First-principles data

orthorhombic CaLaRhCu [Amm2]
functional: MACE-MPA-0 (machine-learned potential)
polycrystalline shear modulus in the Voigt-Reuss-Hill approximation: 21.53 GPa
Hill-averaged Young's modulus: 56.44 GPa
Poisson's ratio (Voigt–Reuss–Hill average): 0.311
longitudinal wave velocity of the polycrystalline aggregate: 3.614 km/s
transverse sound velocity vt of the polycrystalline aggregate: 1.894 km/s
Debye temperature from elastic constants: 219.0 K

La5Ag4Al [P4/mmm]
functional: PET-OMat-S (machine-learned potential)
polycrystalline shear modulus in the Voigt-Reuss-Hill approximation: 21.07 GPa
Hill-averaged Young's modulus: 55.27 GPa
single-crystal elastic constant C11: 73.59 GPa
single-crystal elastic constant C12: 36.39 GPa
single-crystal elastic constant C13: 37.61 GPa
single-crystal elastic constant C33: 69.26 GPa

orthorhombic LiGaSe2 [Ibam]
functional: PET-OMat-S+D3(BJ) (machine-learned potential)
polycrystalline shear modulus in the Voigt-Reuss-Hill approximation: 13.38 GPa
Hill-averaged Young's modulus: 34.36 GPa
Poisson's ratio (Voigt–Reuss–Hill average): 0.284

hexagonal Co4Cu [P-6m2]
functional: MACE-MPA-0 (machine-learned potential)
polycrystalline shear modulus in the Voigt-Reuss-Hill approximation: 78.44 GPa
Hill-averaged Young's modulus: 205.4 GPa
single-crystal elastic constant C11: 301.7 GPa
single-crystal elastic constant C12: 149.8 GPa
single-crystal elastic constant C13: 93.09 GPa
single-crystal elastic constant C33: 342.9 GPa